Computed values

Calculations on cubic MgRuPtAl (space group F-43m) with r2SCAN meta-GGA yield a ΔEf of -0.75 eV atom⁻¹. Calculations on Ca2Rh3Ir3B4 (space group P2/m) with r2SCAN meta-GGA yield a cell volume per atom of 13.1 Å³ per atom. Calculations on cubic MoZn3 (space group Pm-3m) with r2SCAN meta-GGA yield a Mo 4d electron count per atom (filled states) of 6.3, an occupied Mo 4d band center relative to the Fermi level of -2.19 eV, a Zn 3d electron count per atom (filled states) of 10 and an occupied Zn 3d band center relative to the Fermi level of -7.61 eV. With r2SCAN meta-GGA, we obtain for tetragonal Ti2Pt2InSb (space group I-42d) (absolute temperature 300 K) a third- to second-order force ratio F3/F2 in percent at classical thermal displacements of 15, a four-phonon percentage of the total scattering rate of heat-carrying phonons of 5 and a percentage of lattice thermal conductivity from wave-like tunnelling of 3. With HSE06 hybrid DFT, we obtain for monoclinic WMo2O6 (space group P2_1/c) a magnetization M of 0.01 Bohr magnetons per atom. With r2SCAN+rVV10, we obtain for trigonal KLiPuCl6 (space group P-31c) an absolute value of the spin moment μS at the Pu site (SOC included) of 3.66 Bohr magnetons. Calculations on the Ta_Lu defect in M-type LuTaO4 (space group C2/c) with r2SCAN with HSE06 band edges yield a number of unpaired spins in charge state +2 of 0.00, a number of unpaired spins in charge state +1 of 1, a number of unpaired spins in charge state -1 of 1, a number of unpaired spins in charge state -2 of 0.00 and a number of unpaired spins in charge state -4 of 0.00. With HSE06 hybrid DFT, we obtain for orthorhombic ZrGeSiN4 (space group Imma) ((001) in-plane biaxial strain of -0.5%) a calculated smallest valence-to-conduction band gap at the same k-point of 1.643 eV. With r2SCAN meta-GGA, we obtain for rhombohedral Ca3LaAl8 (space group R3m) a cell volume per atom of 21.5 Å³ per atom. With r2SCAN meta-GGA, we obtain for orthorhombic MnNi4 (space group Immm) a cell volume per atom of 11.2 Å³ per atom. Calculations on Mg2RuZn6 (space group C2/m) with r2SCAN meta-GGA yield an absolute value of the nuclear quadrupole coupling constant of ruthenium of 33.8 MHz and a highest zero-field quadrupole resonance frequency of the Ru nuclei of 9.96 MHz. With r2SCAN meta-GGA, we obtain for monoclinic Tc4Os3Al (space group C2/m) a theoretical density of 14.68 g/cm³, an energy above the lowest-energy combination of other phases of 49 meV per atom, a cohesive energy of 6.80 eV atom⁻¹ and a N(EF) of 0.60 per eV per atom. With r2SCAN+rVV10, we obtain for monoclinic InIrSe3 (space group C2/m) an average electron effective mass of 0.76 m_e. With r2SCAN meta-GGA, we obtain for Hf2Mn4Si5 (space group Ibam) a cell volume per atom of 13.9 Å³ per atom. Calculations on MgSnN2 (space group Pna21) with r2SCAN with HSE06 band edges yield a p-type Fermi-level pinning energy relative to the valence band maximum of 1.14 eV and an n-type Fermi-level limit below the conduction band edge of -0.59 eV. Calculations on rhombohedral ZrMo6S8 (space group R-3) with r2SCAN meta-GGA yield a hole effective mass in the ab plane of 2.1 m_e and a hole mass parallel to the c-axis of 0.38 m_e.